Computed values

Task: estimate the r2SCAN+U result for Mg2FeWO6 (P21/c).
Answer: electron density of states mass 3.0 m_e, effective density of conduction states at 300 K 1.3e+20 per cm³, distance to the next conduction band of its spin 0.03 eV, hole mass 37 m_e, hole density of states mass 20 m_e and effective density of valence states at 300 K 2.2e+21 per cm³

Task: estimate the r2SCAN+rVV10 result for an orthorhombic Nb3SiTe6(010) slab (Pnma) (terminated by 3 Te, with Nb3Si beneath).
Answer: cleavage energy 23.8 meV/Å² and tensile surface stress averaged over directions 0.1 N/m

Task: estimate the r2SCAN+rVV10 result for orthorhombic Rb2Pa2Te5 (Cmce).
Answer: calculated least direct gap 0.12 eV and calculated band gap with spin-orbit coupling 0.06 eV

Task: estimate the DFT (LDA) result for hexagonal Fe6AlGaB (P-6) (NSP calculation).
Answer: density of states within about 0.2 eV of the Fermi level 1.772 states/eV per atom

Q: What does DFT-r2SCAN give for Nd2Cu2Cd (Cmmm)?
A: The interband ε2 (0.5 eV) is 81, the interband ε2 (0.75 eV) is 59, the interband ε2 (1 eV) is 34, the interband ε2 (1.25 eV) is 27, the interband ε2 (1.5 eV) is 21 and the interband ε2 (2 eV) is 12.

Q: What does r2SCAN+rVV10 give for monoclinic Bi3Sb2 (Cm)?
A: The electrons per atom (filled shells, Sb 5p) is 3.3 and the band centre from the Fermi level (filled shells, Sb 5p) is -2.74 eV.

Q: What does r2SCAN+rVV10 give for an orthorhombic V2Cr2GaSe8(110) slab (Imm2) (5.0 Å thick film) (remark: doubtful: it includes the strain energy of another functional's geometry)?
A: The surface energy is 0.46 J/m2.

Q: What does r2SCAN+U give for orthorhombic Sr2Mn2O5 (Pbam)?
A: The shear modulus is 81 GPa and the Young's modulus is 199 GPa.

Task: estimate the r2SCAN+rVV10 with HSE06 band edges result for interstitial Se in Cd4Se3S (Pmn21).
Answer: transition level above valence band (+2/+1) 0.00 eV, transition level below conduction band (+2/+1) 1.72 eV, transition level above valence band (+1/0) 0.47 eV and transition level below conduction band (+1/0) 1.25 eV

Task: estimate the DFT-r2SCAN result for a neutral Al vacancy in L12 ScAl3 (Pm-3m) (Al-rich).
Answer: unrelaxed formation energy 1.56 eV and change of net moment 0.0 μB

Q: What does r2SCAN+rVV10 give for monoclinic C18H14Te (C2/c)?
A: The volume is 10.3 Å³/atom.

Q: What does r2SCAN+rVV10 give for NbRuSb(110) on Si(110)?
A: The work of separation is 2.64 J/m², the shortest distance across is 2.44 Å and the interface dipole is -1.15 eV.